Crystal & Space group & Method & Result \\
\hline
Na$_{2}$Sb$_{2}$SeS$_{3}$ & Pm, #6 & DFT-HSE06 & volume of the unit cell 193.1 Å³; number of formula units Z 1 \\
SbO(PO$_{4}$) & C2/c, #15 & DFT-HSE06 & conventional cell volume (28 atoms) 350.3 Å³ \\